Calculated properties

| Crystal | Space group | Functional | Energy separation ΔE to the next valence band [eV] |
|---|---|---|---|
| RbTlAg₂Cl₄ | I222 | r2SCAN+rVV10 | 0.64 |
| Ba₅SiO₄Cl₆ | C2/c | r²SCAN | 0.00 |
| Sr3CeTh2N6 | C2/m | r²SCAN | 0.01 |
| C₃₆H₃₄O₄ | P1̄ | r2SCAN+rVV10 | 0.55 |
| C₅H₄BaN₂O₅ | P1̄ | r2SCAN+rVV10 | 0.00 |
| AgRhMo2O8 | P-3m1 | r²SCAN | 0.04 |
| C₁₆H₂₂F₄I₂N₂ | P1̄ | r2SCAN+rVV10 | 0.15 |
| Sc(HCO2)3 | R-3c | r2SCAN+rVV10 | 0.00 |
| C₁₈H₁₅ClN₄O₂ | P1̄ | r2SCAN+rVV10 | 0.16 |
| P-Cu₂WS₄ | - | r2SCAN+rVV10 | 0.00 |
| Cs₂PdBr₃Cl | Amm2 | r2SCAN+rVV10 | 0.03 |
| Al₂B₁₂H₁₂ | Fm3̄ | r²SCAN | 0.56 |
| K₃Ag₃CdBr₈ | R3̄m | r2SCAN+rVV10 | 0.00 |
| Pb₂MgUO₆ | P2₁/c | r²SCAN | 0.00 |
| Sc₄TiO₄Se₄ | C2/m | r²SCAN | 0.09 |
| C₁₃H₂₁Cl₂FN₂Pd | P1̄ | r2SCAN+rVV10 | 0.05 |
| vacancy-ordered double perovskite Rb₂TiI₆ | - | r2SCAN+rVV10 | 0.00 |
| C12H15NOS | P-1 | r2SCAN+rVV10 | 0.12 |
| Tl2UO2Cl4 | C2/m | r2SCAN+rVV10 | 0.08 |
| Cs3ScCl6 | C2/c | r2SCAN+rVV10 | 0.00 |
| Ag₃PS₄ | Pmn2₁ | r²SCAN | 0.22 |
| CsNbS₆ | Cc | r2SCAN+rVV10 | 0.00 |
| Ge(SO₄)₂ | R3 | r²SCAN | 0.00 |
| Ag8SiSe6 | Pmn21 | r²SCAN | 0.02 |
| RbK₂Tl₃I₆ | C2/m | r2SCAN+rVV10 | 0.04 |
| Cs₂B₁₂Br₁₂ | R3̄ | r2SCAN+rVV10 | 0.01 |
| La₃TaO₇ | Cmmm | r²SCAN | 0.01 |
| Sr(NH₃)₂Br₂ | C2/m | r2SCAN+rVV10 | 0.20 |
| C9H6BrClS | P21/c | r2SCAN+rVV10 | 0.00 |
| C₁₀H₂₄Br₂GeP₂ | C2/c | r2SCAN+rVV10 | 0.00 |
| Sr₄AlNbO₈ | P2₁/c | r²SCAN | 0.00 |
| Ba2TeSe2 | I4/mmm | r2SCAN+rVV10 | 0.00 |